Calculated properties

- (101̄) La₆Bi₅Te surface (C2/m, monoclinic), La₆Bi₅Te-terminated, with La₆Bi₅Te beneath: r²SCAN+rVV10 outward shift δz of outer La atoms with respect to mid-slab -0.13 Å, outward shift δz of outer Bi atoms with respect to mid-slab 0.10 Å, outward shift δz of outer Te atoms with respect to mid-slab 0.04 Å
- (102̄) Yb₂GeSe₄ surface (P2₁/m, monoclinic), Se-terminated, with a half-occupied layer of Yb, a half-occupied layer of Yb, Se and Ge beneath: r²SCAN+rVV10 outward shift δz of outer Se atoms with respect to mid-slab 0.01 Å